Simulation summary

r2SCAN+rVV10 and r2SCAN predicts that In2SnSe5 [P1] (remark: signs depend on the cell's orientation) has a piezoelectric strain coefficient (d21) of -0.5 pC/N, a piezoelectric strain coefficient (d22) of -2.5 pC/N, a piezoelectric strain coefficient (d23) of 5.5 pC/N, a piezoelectric strain coefficient (d24) of -1.0 pC/N, a piezoelectric strain coefficient (d25) of -12.1 pC/N and a piezoelectric strain coefficient (d26) of -7.2 pC/N.

r2SCAN+U and HSE06 gives CoMnP2O7 [P1] (remark: signs depend on the cell's orientation) a piezoelectric strain coefficient (d31) of 0.2 pC/N, a piezoelectric strain coefficient (d32) of 7.2 pC/N, a piezoelectric strain coefficient (d33) of -8.2 pC/N, a piezoelectric strain coefficient (d34) of 3.9 pC/N, a piezoelectric strain coefficient (d35) of 3.4 pC/N and a piezoelectric strain coefficient (d36) of 1.4 pC/N.

r2SCAN meta-GGA predicts that MgS [R3m] (remark: signs depend on the cell's orientation) has a piezoelectric strain coefficient (d15) of -9.1 pC/N, a piezoelectric strain coefficient (d22) of 1.3 pC/N, a piezoelectric strain coefficient (d31) of -4.4 pC/N and a piezoelectric strain coefficient (d33) of 9.3 pC/N.

r2SCAN meta-GGA predicts that SrAl2SiO3N2 [P2_12_12_1] (remark: signs depend on the cell's orientation) has a piezoelectric strain coefficient (d14) of 3.5 pC/N, a piezoelectric strain coefficient (d25) of 4.0 pC/N and a piezoelectric strain coefficient (d36) of -0.3 pC/N.

r2SCAN+U and HSE06 gives NiScTeO6 [P42nm] (remark: signs depend on the cell's orientation) a piezoelectric strain coefficient (d15) of -12.0 pC/N, a piezoelectric strain coefficient (d31) of -2.2 pC/N and a piezoelectric strain coefficient (d33) of 2.0 pC/N.

r2SCAN meta-GGA gives ZnGa4As4S [R3m] (remark: signs depend on the cell's orientation) a piezoelectric strain coefficient (d15) of -2.1 pC/N, a piezoelectric strain coefficient (d22) of -1.4 pC/N, a piezoelectric strain coefficient (d31) of -1.0 pC/N and a piezoelectric strain coefficient (d33) of 1.6 pC/N.

r2SCAN and HSE06 predicts that SrCa3Cu2O6 [Cm] (remark: signs depend on the cell's orientation) has a piezoelectric strain coefficient (d31) of 0.4 pC/N, a piezoelectric strain coefficient (d32) of -0.1 pC/N, a piezoelectric strain coefficient (d33) of -0.3 pC/N and a piezoelectric strain coefficient (d35) of -1.7 pC/N.

r2SCAN meta-GGA predicts that Cd4Be3Si3O12Se [P-43n] (remark: signs depend on the cell's orientation) has a piezoelectric strain coefficient (d14) of 3.8 pC/N.

r2SCAN meta-GGA gives Sr4Sn4O11 [P1] (remark: signs depend on the cell's orientation) a piezoelectric strain coefficient (d31) of 2.7 pC/N, a piezoelectric strain coefficient (d32) of -2.8 pC/N, a piezoelectric strain coefficient (d33) of 5.4 pC/N, a piezoelectric strain coefficient (d34) of 0.3 pC/N, a piezoelectric strain coefficient (d35) of 1.3 pC/N and a piezoelectric strain coefficient (d36) of -17.6 pC/N.

r2SCAN meta-GGA gives chalcopyrite magnesium germanium phosphide (remark: signs depend on the cell's orientation) a piezoelectric strain coefficient (d14) of 2.1 pC/N and a piezoelectric strain coefficient (d36) of 4.6 pC/N.

r2SCAN+rVV10 and r2SCAN gives CdZn4Te4S [Imm2] (remark: signs depend on the cell's orientation) a piezoelectric strain coefficient (d15) of -0.5 pC/N, a piezoelectric strain coefficient (d24) of 0.8 pC/N, a piezoelectric strain coefficient (d31) of -0.4 pC/N, a piezoelectric strain coefficient (d32) of 0.1 pC/N and a piezoelectric strain coefficient (d33) of 0.6 pC/N.

r2SCAN+rVV10 and r2SCAN gives NaBaP [P-62m] (remark: signs depend on the cell's orientation) a piezoelectric strain coefficient (d11) of 0.8 pC/N.

r2SCAN meta-GGA gives thulium formate [R3m] (remark: signs depend on the cell's orientation) a piezoelectric strain coefficient (d15) of -4.7 pC/N, a piezoelectric strain coefficient (d22) of 3.5 pC/N, a piezoelectric strain coefficient (d31) of 0.5 pC/N and a piezoelectric strain coefficient (d33) of -2.6 pC/N.

r2SCAN meta-GGA predicts that Y2VO4(AsO4) [I-4m2] (remark: signs depend on the cell's orientation) has a piezoelectric strain coefficient (d15) of -2.6 pC/N and a piezoelectric strain coefficient (d31) of 0.5 pC/N.